Simulation summary

| compound | space group | method | result |
|---|---|---|---|
| mixed-valence perovskite CsAuI3 | - | PET-MAD-S 1.6 (machine-learned potential) | unit-cell volume 832.6 Å³; number of formula units Z 4 |
| In2S3 | Cm, No. 8 | DFT-PBEsol | unit cell volume (Z = 2) 256.9 Å³; volume per atom 25.69 Å³ |
| NiSnF6 | R-3, No. 148 | r2SCAN+U | unit cell volume (hexagonal axes, Z = 3) 310.6 Å³ |
| MoTeO6 | R-3, No. 148 | r2SCAN+U | unit cell volume (hexagonal axes) 289.2 Å³; number of atoms in the cell 24 |
| In2AlN3 | P3m1 | PBEsol+D3(BJ) | unit cell volume (Z = 1) 80.52 Å³ |
| In2Ga2PAs3 | Cm, No. 8 | DFT-PBEsol | unit cell volume 395.7 Å³; number of formula units Z 2 |
| Ga3AlN4 | R3m, No. 160 | HISS | unit cell volume (hexagonal axes) 262.1 Å³; number of formula units Z 3 |
| AsS | Pbcn, No. 60 | r2SCAN+D4 | unit cell volume 1441 Å³; number of atoms in the cell 64 |